First-principles data

HSE06 gives palmierite-type strontium orthovanadate an energy of formation of -2.99 eV per atom.
r2SCAN gives La6NiAu2 [P21/c] a plasma frequency of 1.73 eV, a rms Fermi velocity of 1.81 ×10⁵ m/s, a resistivity times mean free path of 32.3 ×10⁻¹⁶ Ω m², a lowest plasma frequency of 1.59 eV, a highest plasma frequency of 1.85 eV and a resistivity times mean free path along best axis of 28.0 ×10⁻¹⁶ Ω m².
r2SCAN predicts that Be3HgZn2Te6 [P3m1] has a lowest optical phonon at the zone centre (negative if imaginary) of 21.85 cm⁻¹.
HSE06 gives cubic potassium cadmium fluoride a mean electron mass of 0.47 electron masses.
r2SCAN predicts that the (0001) surface of CaAuP [P63/mmc] (ending in half a plane of Ca over AuP) has an outer atoms move out from slab middle (Ca) of -0.41 Å.
r2SCAN gives Mg14BiSb [P-6m2] a field gradient Vzz (Bi) of 16.0 ×10²¹ V/m², a field gradient's asymmetry (Bi) of 0.00, a quadrupole coupling size (Bi) of 163 MHz, a highest NQR line (Bi) of 27.2 MHz, a field gradient Vzz (Sb) of 5.59 ×10²¹ V/m² and a field gradient's asymmetry (Sb) of 0.00.
HSE06+SOC predicts that a GaN/In0.0625Al0.1875Ga0.75N heterostructure on a (0001) GaN substrate (remark: this method failed a lab check: barrier for holes) has a hole barrier from the first layer into the second of 0.0435 eV.
HSE06+D3(BJ) predicts that Nb3TeI7 [P3m1] (-1.6% uniaxial strain along [11-20]) has a computed smallest direct gap of 1.159 eV.
r2SCAN+rVV10 predicts that Sb2F5 [C2] has a net moment of 0.00 μB per atom.
PBEsol gives CsLiCd3O4 [Cm] a transverse speed of sound in a polycrystal of 2.047 km/s and an elastic Debye temperature of 273.1 K.
r2SCAN+rVV10 gives C6H6O3 [P-1] an electrons per atom (filled shells, C 2p) of 2.5, a band centre from the valence band top (filled shells, C 2p) of -5.49 eV, an electrons per atom (filled shells, H 1s) of 0.6, a band centre from the valence band top (filled shells, H 1s) of -5.98 eV, an electrons per atom (filled shells, O 2p) of 4.3 and a band centre from the valence band top (filled shells, O 2p) of -4.67 eV.
r2SCAN gives MgCoGa [P4/nmm] a largest atomic moment of 1.00 μB, a magnetisation of 0.00 T, a size of the spin polarisation at Fermi level of 0.00 % and a lead of parallel spins over the best other order of -14 meV per magnetic atom.
r2SCAN gives Sr2RhAu [Amm2] a colour CIELAB (L*) of 77, a colour CIELAB (a*) of 0.00, a colour CIELAB (b*) of 3 and a colour CIELAB (C*) of 3.
HSE06 gives ScInSe2 [R-3m] (carriers: both) a least vertical distance from the electrons' band to the next, near its edge, in HSE06, up to 5 eV of 0.18 eV, a hole mass in HSE06, in the lightest direction of 0.10 mₑ, a hole mass in HSE06, in the heaviest direction of 0.38 mₑ, an assured density-of-states mass of the holes in HSE06 of 0.24 mₑ, a complexity factor of the holes in HSE06 of 1.3 and an assured complexity factor of the holes in HSE06 of 1.3.
PBEsol predicts that V2Fe [P-3m1] has a lowest optical phonon at the zone centre (negative if imaginary) of 241.0 cm⁻¹.
r2SCAN+rVV10 gives a CsBaBi(011) slab [Pnma] a surface energy of 0.41 J/m².